| Crystal | Symmetry | Theory | Remark | Result |
|---|---|---|---|---|
| PtNi5 | Cmmm | PBEsol | - | cell volume V 135.0 Å³; number of formula units Z 2; volume per atom 11.25 Å³ |
| EuB2O3F2 | P-3 | r²SCAN | - | conventional cell volume (Z = 2) 176.2 Å³ |
| La$_{2}$BiO$_{3}$ | C2/m | MACE-MPA-0 (machine-learned potential) | doubtful | volume of the unit cell 295.3 Å³; number of atoms in the cell 12 |
| Sn7Te2Cl10 | P1 | r2SCAN+rVV10 | - | volume of the unit cell (19 atoms) 542.5 Å³ |
| KYSe$_{2}$ | R3m | PET-OMat-S (machine-learned potential) | - | cell volume (hexagonal axes) 357.6 Å³; number of formula units Z 3 |
| Sc2BSi2 | I4/mmm | r²SCAN | - | volume of the conventional unit cell 185.9 Å³; number of atoms in the cell 10 |
| Sc$_{7}$Ni$_{3}$P$_{3}$S$_{5}$ | Pmm2 | r²SCAN | - | unit cell volume (Z = 2) 623.5 Å³; volume per atom 17.32 Å³ |
| KSnP | R3m | MACE-MPA-0 (machine-learned potential) | - | cell volume V (hexagonal axes, 9 atoms) 265.8 Å³; volume per atom 29.54 Å³ |
| Ga$_{2}$Al$_{2}$C$_{3}$ | F$\bar{4}$3m | r²SCAN | - | unit-cell volume 646.2 Å³; number of atoms in the cell 56; volume per atom 11.54 Å³ |
| CdMnTe$_{2}$ | Cm | MACE-MPA-0 (machine-learned potential) | - | cell volume (Z = 2) 279.4 Å³; volume per atom 34.92 Å³ |
| Pb$_{2}$NiMoO$_{6}$ | Fm$\bar{3}$m | PET-OMat-S (machine-learned potential) | - | cell volume V (Z = 4) 513.0 Å³ |
| SrSe$_{4}$ | C2/c | HSE06 | - | volume of the conventional unit cell 572.7 Å³; number of atoms in the cell 20 |
| In$_{2}$GaSb$_{3}$ | P3m1 | PBEsol | - | unit cell volume 195.8 Å³; number of atoms in the cell 6 |
| normal spinel magnesium orthotitanate | - | r2SCAN+U+rVV10 | - | unit cell volume 585.8 Å³; number of atoms in the cell 56 |
| layered LiVO2 | R-3m | HSEsol | - | volume of the unit cell (hexagonal axes, Z = 3) 103.8 Å³ |
| Nb$_{3}$Mn$_{8}$Al | P3m1 | r²SCAN | - | volume of the unit cell 168.4 Å³; number of formula units Z 1; volume per atom 14.03 Å³ |